Calculated properties

Compound & Space group & Method & Result \\
\hline
orthorhombic AgAlP2S6 & No. 43 & r2SCAN & electronic permittivity 5.12; ionic permittivity 4.61; refractive index 2.26; birefringence 0.323; reflectance below the gap 0.150; electronic polarisability 30.9 Å³ per formula unit \\
orthorhombic MnGa2TeO8 & No. 65 & HSE06 & electronic permittivity 4.82; refractive index 2.20; birefringence 0.334; reflectance below the gap 0.140; electronic polarisability 16.4 Å³ per formula unit \\
melilite-type Y2Be2GeO7 & - & HSE06 & electronic permittivity 3.40; refractive index 1.84; birefringence 0.036; reflectance below the gap 0.088; electronic polarisability 13.9 Å³ per formula unit \\
orthorhombic magnesium niobate (MgNb2O6) & No. 60 & HSE06 & electronic permittivity 4.26; lowest optical vibration at Γ 74 cm⁻¹; highest vibration at Γ, with the longitudinal shift 930 cm⁻¹ \\